Q: What does HSE12s give for MnPt2 [Immm] (remark: not the ground state)?
A: The total magnetic moment is 4.88 μB/formula unit.

Q: What does DFT-HSE06 give for Au3ScO6 [R-3m]?
A: The total spin moment is 0.00 μB/formula unit.

Task: estimate the DFT-r2SCAN result for CaNiSi2O6 clinopyroxene.
Answer: total magnetic moment 0.00 μB per formula unit

Task: estimate the r²SCAN+U+rVV10 result for RbCo2MnBr8 [R-3].
Answer: total magnetization per formula unit 2.00 Bohr magnetons

Q: What does r²SCAN+rVV10 give for Sn7Te2Cl10 [P1]?
A: The net magnetic moment is 0.00 μB per formula unit.

Task: estimate the vdW-DF2 result for Pt8Co2ZnHg [I4/mmm] (remark: another spin order may be lower).
Answer: total spin moment per formula unit 5.38 μB

Q: What does DFT-PBE give for PtPdMn4 [R-3m] (remark: not the ground state)?
A: The net magnetic moment is 17.05 μB per formula unit.

Task: estimate the DFT-r2SCAN result for MnNi2 [P4/mmm].
Answer: net moment per formula unit 2.89 μB

Q: What does DFT-r2SCAN give for Sr3Si4Se [Pnma]?
A: The total magnetic moment is 0.00 μB per formula unit.

Task: estimate the r²SCAN+rVV10 result for NaSc2VSe4 [P2/m].
Answer: total magnetic moment 2.02 μB/formula unit

Task: estimate the DFT-r2SCAN result for LiAu6Zn2 [P42/mnm].
Answer: magnetic moment 0.00 μB per formula unit

Q: What does DFT-PBEsol give for LiMnSb [P4/nmm] (remark: not the ground state)?
A: The magnetic moment is 3.82 μB per formula unit.